DFT results

CsRb<sub>3</sub>MnO<sub>4</sub> (space group P-1) by PBE+U => cell volume (Z = 2) 405.9 Å³
AlInO<sub>3</sub> (space group R3c) by SevenNet-0 (machine-learned potential) => cell volume V (hexagonal axes) 316.8 Å³, number of formula units Z 6
Sc4GeC2Bi (space group P-6m2) by r2SCAN => volume of the unit cell (Z = 1) 141.9 Å³
CsBa₂US₅ (cesium barium uranium sulfide) (space group Immm) by r²SCAN+rVV10 => unit cell volume 582.7 Å³, number of formula units Z 2, volume per atom 32.37 Å³
ZrPb<sub>2</sub> (space group P6<sub>2</sub>22) by HSE06 => conventional cell volume (9 atoms) 222.3 Å³, volume per atom 24.70 Å³
Ga3AlSb4 (space group P3m1) by PBE => unit-cell volume 240.8 Å³, number of formula units Z 1
YZnNS (space group R-3m) by HSE06+D3(BJ) => unit cell volume (hexagonal axes, 24 atoms) 401.2 Å³, volume per atom 16.72 Å³
TiV<sub>2</sub>NbO<sub>8</sub> (space group Immm) by PBEsol => cell volume V (Z = 2) 249.8 Å³
In<sub>3</sub>AlSn<sub>4</sub> (space group Cmmm) by r2SCAN => conventional cell volume 413.5 Å³, number of formula units Z 2, volume per atom 25.84 Å³
LuGaCO (space group R-3m) by HSE06 => unit cell volume (hexagonal axes, 24 atoms) 314.3 Å³, volume per atom 13.10 Å³
Ca<sub>2</sub>Ga<sub>2</sub>As (space group P-3m1) by r2SCAN => volume of the unit cell 349.3 Å³, number of formula units Z 3
WAg (space group Pm-3m) by LAK => cell volume 34.04 Å³, number of atoms in the cell 2
Cu<sub>2</sub>SiTe<sub>3</sub> (space group Cc) by PBEsol => unit-cell volume (Z = 4) 609.3 Å³
Sc<sub>4</sub>TeS<sub>2</sub> (space group R-3m) by r2SCAN => unit cell volume (hexagonal axes, 21 atoms) 443.9 Å³
Mo2Rh (space group Fm-3m) by PBE => cell volume V 214.0 Å³, number of formula units Z 4, volume per atom 17.84 Å³
Rb2PdBr4Cl2 (space group I4/mmm) by r²SCAN+rVV10 => unit cell volume (Z = 2) 523.2 Å³